Simulation summary

compound; space group; theory; result
C10H8CaCuO11; C2/c; r2SCAN+rVV10; "effective hole mass along a direction 16° from the a axis 3.7 m0; hole effective mass at 16° from the normal to the ab plane 25 m0"
La2MoO5; I4/m; r2SCAN+U; "effective mass of holes in the a–b plane 6.0 m0; effective mass of holes in the c direction 8.7 m0"